Simulation summary

Li5CoO4 (space group Aea2, no. 41) by a test of r²SCAN+U's magnetic order (no splitting calculated) (remark: not an altermagnet) => HSE06 mean altermagnetic band splitting 0.000 eV